{"compound": "orthorhombic KZnScF₆", "space_group": "Imma", "method": "r²SCAN", "closest Zn–F contact distance [Å]": 1.94, "closest Sc–F contact distance [Å]": 2.00, "closest K–F contact distance [Å]": 2.60}
{"compound": "CdPu2O8", "space_group": "C2/m", "method": "r²SCAN", "closest Pu–O contact distance [Å]": 1.76, "closest Cd–O contact distance [Å]": 2.27}
{"compound": "orthorhombic Hf₃MnIr₂", "space_group": "Cmmm", "method": "r²SCAN", "closest Hf–Mn contact distance [Å]": 2.75, "closest Hf–Ir contact distance [Å]": 2.79}
{"compound": "hexagonal LiYbPb", "space_group": "P6̄m2", "method": "r²SCAN", "closest Li–Pb contact distance [Å]": 2.81, "closest Li–Yb contact distance [Å]": 3.19, "closest Yb–Pb contact distance [Å]": 3.28}
{"compound": "triclinic CsTiSn₂Cl₈", "space_group": "P1̄", "method": "r2SCAN+U+rVV10", "closest Ti–Cl contact distance [Å]": 2.33, "closest Sn–Cl contact distance [Å]": 2.50, "closest Cs–Cl contact distance [Å]": 3.45}
{"compound": "monoclinic CrCo₅", "space_group": "Cm", "method": "r²SCAN", "smallest cobalt–cobalt separation d_min [Å]": 2.44, "closest Cr–Co contact distance [Å]": 2.46}
{"compound": "ZrIr7", "space_group": "Fm-3m", "method": "r²SCAN", "smallest iridium–iridium separation d_min [Å]": 2.76, "closest Zr–Ir contact distance [Å]": 2.76}
{"compound": "monoclinic La₄GeSb", "space_group": "P2₁/m", "method": "r²SCAN", "closest La–Ge contact distance [Å]": 3.02, "closest La–Sb contact distance [Å]": 3.26}
{"compound": "tetragonal Mg₃TaPt₄", "space_group": "P4/mmm", "method": "r²SCAN", "closest Mg–Pt contact distance [Å]": 2.73, "closest Ta–Pt contact distance [Å]": 2.80}
{"compound": "Lu3TaO7", "space_group": "C2221", "method": "r²SCAN", "closest Ta–O contact distance [Å]": 1.91, "closest Lu–O contact distance [Å]": 2.17}
{"compound": "orthorhombic Y₄GeO₈", "space_group": "Pnma", "method": "r²SCAN", "closest Ge–O contact distance [Å]": 1.76, "closest Y–O contact distance [Å]": 2.18}
{"compound": "orthorhombic PrNiGe", "space_group": "Pnma", "method": "r²SCAN", "closest Ni–Ge contact distance [Å]": 2.51, "closest Pr–Ni contact distance [Å]": 2.97}
{"compound": "monoclinic MnV₂Te₄", "space_group": "C2/m", "method": "r²SCAN", "closest V–Te contact distance [Å]": 2.70, "closest Mn–Te contact distance [Å]": 2.80}
{"compound": "orthorhombic ScMgInSn", "space_group": "Pmmm", "method": "r²SCAN", "closest Mg–In contact distance [Å]": 3.11, "closest Sc–Sn contact distance [Å]": 3.11}
{"compound": "triclinic TlCoFe₂Cl₈", "space_group": "P1̄", "method": "r2SCAN+U+rVV10", "closest Fe–Cl contact distance [Å]": 2.22, "closest Co–Cl contact distance [Å]": 2.40, "closest Tl–Cl contact distance [Å]": 3.21}
{"compound": "monoclinic PrCrO₄Cl", "space_group": "C2/m", "method": "r²SCAN", "closest Cr–O contact distance [Å]": 1.61, "closest Pr–O contact distance [Å]": 2.44, "closest Pr–Cl contact distance [Å]": 2.81}
{"compound": "trigonal AcGaIrO₆", "space_group": "P312", "method": "r²SCAN", "closest Ir–O contact distance [Å]": 1.93, "closest Ga–O contact distance [Å]": 1.98, "closest Ac–O contact distance [Å]": 2.52}
{"compound": "tetragonal Zr₄AuGa", "space_group": "P4/mcc", "method": "r²SCAN", "smallest gold–gold separation d_min [Å]": 2.72, "smallest gallium–gallium separation d_min [Å]": 2.72, "closest Zr–Ga contact distance [Å]": 2.88}
{"compound": "Li2CdGe", "space_group": "Fm-3m", "method": "r²SCAN", "closest Li–Cd contact distance [Å]": 2.76, "closest Li–Ge contact distance [Å]": 2.76}
{"compound": "SrSbF5", "space_group": "Pbcm", "method": "r²SCAN", "closest Sb–F contact distance [Å]": 1.98, "closest Sr–F contact distance [Å]": 2.49}
{"compound": "RhTiTe4", "space_group": "C2/m", "method": "r2SCAN+rVV10", "closest Rh–Te contact distance [Å]": 2.67, "closest Ti–Te contact distance [Å]": 2.73}
{"compound": "orthorhombic FeOTe", "space_group": "Cmmm", "method": "r²SCAN", "closest Fe–O contact distance [Å]": 1.93, "closest Fe–Te contact distance [Å]": 2.93}
{"compound": "orthorhombic RbFe₂F₆", "space_group": "Pnma", "method": "r2SCAN+U", "closest Fe–F contact distance [Å]": 1.92, "closest Rb–F contact distance [Å]": 2.90}
{"compound": "tetragonal CaRuSi", "space_group": "P4/nmm", "method": "r²SCAN", "closest Ru–Si contact distance [Å]": 2.40, "closest Ca–Ru contact distance [Å]": 3.00}